First-principles data

cubic cesium hexachloroplumbate(IV) (100) with a tetragonal niobium phosphide (001) overlayer; r²SCAN+rVV10; minimum interfacial distance 2.50 Å
scheelite VLuO<sub>4</sub>; r²SCAN; Lu root mean square displacement (1D RMSD) at 298 K 0.065 Å; V root mean square displacement (1D RMSD) at 298 K 0.062 Å; O root mean square displacement (1D RMSD) at 298 K 0.081 Å